DFT results

IrNiTi<sub>2</sub> (Fm-3m) / r2SCAN / 3d orbital population per Ti atom (occupied states) 2.9 / barycentre of the filled part of the Ti 3d band referenced to the Fermi energy -2.78 eV / 3d orbital population per Ni atom (occupied states) 8.9 / barycentre of the filled part of the Ni 3d band referenced to the Fermi energy -2.23 eV / 5d orbital population per Ir atom (occupied states) 7.9 / barycentre of the filled part of the Ir 5d band referenced to the Fermi energy -4.14 eV
Mg on O-terminated diamond(110) / r2SCAN / interface energy -2.21 J m-2
AlFO<sub>4</sub>Sr<sub>3</sub> (I4/mcm), temperature: 300 / PET-OMAD, anharmonic (SCPH), static frequency at 300 K, on a structure that the potential relaxed and DFT didn't / static frequency of the lowest-lying zone-centre optic mode at 300 K by SCPH with a machine-learning interatomic potential 71 cm^-1
Al<sub>3</sub>LaTe<sub>6</sub> (P-1) / r2SCAN+rVV10 / volume per atom 33.1 A^3/atom
KClF6 (R-3), Br substituting for Cl, 1 in 4 / HSE06 (remark: doubtful: it includes the strain energy of another functional's geometry) / ΔE<sub>sub</sub> -2.87 eV
SbSe<sub>4</sub>Te (P2/m) / rev-vdW-DF2 / density 5.82 g cm⁻³ / energy relative to competing phases 37 meV atom⁻¹ / density of states at the Fermi level 0.36 per eV per atom
Al<sub>5</sub>ScTi<sub>2</sub> (I4/mmm) / r2SCAN / bandwidth of hyperbolic dispersion 0.00 eV / mean ε2 over 800–2500 nm (interband only, no Drude term) 38
δ-NTa (Fm-3m) / r2SCAN (remark: has imaginary modes) / min. phonon freq. (imag. as negative) -313 cm^-1 / frequency of the highest phonon mode 597 cm^-1
CrIr<sub>2</sub>Ru (Pmm2) / r2SCAN+SOC / orbital moment of Cr for c-axis magnetisation 0.050 μ_B / Cr orbital moment for magnetization along the a axis 0.061 μ_B
MnN<sub>3</sub>Sr<sub>3</sub> (P6<sub>3</sub>/m) / r2SCAN / first-neighbor distance r(Mn–N) 1.74 Å / first-neighbor distance r(Sr–N) 2.63 Å
Br<sub>6</sub>NaRbRe (P-31c) / r2SCAN+rVV10 / formation energy per atom -1.06 eV atom⁻¹
FeMnP<sub>2</sub>Sr (I-4m2) / r2SCAN / site-projected magnetic moment of Mn 3.35 μ_B / site-projected magnetic moment of Fe -2.51 μ_B / site-projected magnetic moment of P -0.04 μ_B
Br<sub>8</sub>Na<sub>6</sub>Zn (Fm-3m) / r2SCAN+rVV10 / first-neighbor distance r(Zn–Br) 2.66 Å / first-neighbor distance r(Na–Br) 2.92 Å
Ca<sub>3</sub>NaO<sub>6</sub>Ru (R-3c) / HSE06 / theoretical smallest valence-to-conduction band separation at the same k-point 2.86 eV
Mn<sub>3</sub>NiP<sub>4</sub> (Pm) / r2SCAN / logarithmic volume derivative of the magnetic moment 2.95 / incompressibility K 113 GPa
wurtzite BeSe (P63mc), holes / r2SCAN+SOC / maximum PF/τ at 300 K with a Seebeck coefficient of at least 100 μV/K in magnitude 4.8 ×10¹⁰ W/(m K² s)